tetragonal Mg2MnF6 (P4_2/mnm, tetragonal) by r2SCAN+U -> rate of change of the band gap with pressure -2.0 meV/GPa, calculated band-gap deformation potential dE_g/d ln V 0.20 eV, calculated logarithmic volume derivative of the minimum direct bandgap -1.16 eV, fractional change in magnetic moment per fractional change in volume 0.00, hydrostatic bulk modulus 101 GPa
triclinic Mg3Mn5O4(BO3)4 (P1, triclinic) by r2SCAN+U -> rate of change of the band gap with pressure -9.2 meV/GPa, calculated band-gap deformation potential dE_g/d ln V 1.17 eV, calculated logarithmic volume derivative of the minimum direct bandgap 1.17 eV, fractional change in magnetic moment per fractional change in volume 0.16, hydrostatic bulk modulus 127 GPa
cubic Ba3TeO6 (Fm-3m, cubic) by r2SCAN -> rate of change of the band gap with pressure 91.8 meV/GPa, calculated band-gap deformation potential dE_g/d ln V -9.40 eV, calculated logarithmic volume derivative of the minimum direct bandgap -9.40 eV, hydrostatic bulk modulus 102 GPa
monoclinic Sr2TiMoO6 (C2/m, monoclinic) by r2SCAN+U -> rate of change of the band gap with pressure -6.3 meV/GPa, calculated band-gap deformation potential dE_g/d ln V 1.13 eV, calculated logarithmic volume derivative of the minimum direct bandgap -0.06 eV, fractional change in magnetic moment per fractional change in volume 0.29, hydrostatic bulk modulus 180 GPa
tetragonal HgCdS2 (P-4m2, tetragonal) by r2SCAN+rVV10 -> rate of change of the band gap with pressure 27.9 meV/GPa, calculated band-gap deformation potential dE_g/d ln V -1.75 eV, calculated logarithmic volume derivative of the minimum direct bandgap -1.75 eV, hydrostatic bulk modulus 62.6 GPa
VN (I41md) by r2SCAN -> rate of change of the band gap with pressure 0.2 meV/GPa, calculated band-gap deformation potential dE_g/d ln V -0.08 eV, calculated logarithmic volume derivative of the minimum direct bandgap 0.25 eV, hydrostatic bulk modulus 356 GPa [lab value: VN (B1, Fm-3m): bulk modulus = 268 GPa (film on MgO substrate, may not reflect bulk value)]
monoclinic Y2Ag2SeS3 (Cm, monoclinic) by r2SCAN -> rate of change of the band gap with pressure -8.9 meV/GPa, calculated band-gap deformation potential dE_g/d ln V 0.60 eV, calculated logarithmic volume derivative of the minimum direct bandgap 0.60 eV, hydrostatic bulk modulus 67.7 GPa
rhombohedral Eu2Re6S11 (R-3c, rhombohedral) by r2SCAN -> rate of change of the band gap with pressure -33.4 meV/GPa, calculated band-gap deformation potential dE_g/d ln V 2.02 eV, calculated logarithmic volume derivative of the minimum direct bandgap 2.01 eV, fractional change in magnetic moment per fractional change in volume 0.01, hydrostatic bulk modulus 60.5 GPa
MgAl6O10 (Cm) by r2SCAN -> rate of change of the band gap with pressure 31.0 meV/GPa, calculated band-gap deformation potential dE_g/d ln V -6.42 eV, hydrostatic bulk modulus 207 GPa
triclinic C4N5S3 (P-1, triclinic) by r2SCAN+rVV10 -> rate of change of the band gap with pressure -62.0 meV/GPa, calculated band-gap deformation potential dE_g/d ln V 0.93 eV, calculated logarithmic volume derivative of the minimum direct bandgap 0.87 eV, fractional change in magnetic moment per fractional change in volume 1.07, hydrostatic bulk modulus 15.1 GPa
monoclinic KAuI4 (P2_1/c, monoclinic) by r2SCAN+rVV10 -> rate of change of the band gap with pressure -33.9 meV/GPa, calculated band-gap deformation potential dE_g/d ln V 0.49 eV, calculated logarithmic volume derivative of the minimum direct bandgap 0.16 eV, hydrostatic bulk modulus 14.6 GPa
monoclinic CaSc2Te4 (P2/m, monoclinic) by r2SCAN+rVV10 -> rate of change of the band gap with pressure -65.8 meV/GPa, calculated band-gap deformation potential dE_g/d ln V 2.59 eV, calculated logarithmic volume derivative of the minimum direct bandgap 2.59 eV, hydrostatic bulk modulus 39.3 GPa
monoclinic K4P2O6·4H2O (Cc, monoclinic) by r2SCAN -> rate of change of the band gap with pressure 157 meV/GPa, calculated band-gap deformation potential dE_g/d ln V -5.28 eV, calculated logarithmic volume derivative of the minimum direct bandgap -5.41 eV, hydrostatic bulk modulus 33.7 GPa
AgAlSiO4 (I-4) by r2SCAN -> rate of change of the band gap with pressure -5.2 meV/GPa, calculated band-gap deformation potential dE_g/d ln V 0.46 eV, calculated logarithmic volume derivative of the minimum direct bandgap -0.52 eV, hydrostatic bulk modulus 87.4 GPa
monoclinic Ba3CuTi2O8 (C2/m, monoclinic) by r2SCAN -> rate of change of the band gap with pressure -16.7 meV/GPa, calculated band-gap deformation potential dE_g/d ln V 1.36 eV, calculated logarithmic volume derivative of the minimum direct bandgap 1.42 eV, fractional change in magnetic moment per fractional change in volume -0.05, hydrostatic bulk modulus 81.3 GPa
orthorhombic CaNiPdO4 (Imma, orthorhombic) by r2SCAN+U -> rate of change of the band gap with pressure -4.9 meV/GPa, calculated band-gap deformation potential dE_g/d ln V 0.67 eV, calculated logarithmic volume derivative of the minimum direct bandgap 0.95 eV, fractional change in magnetic moment per fractional change in volume 0.00, hydrostatic bulk modulus 138 GPa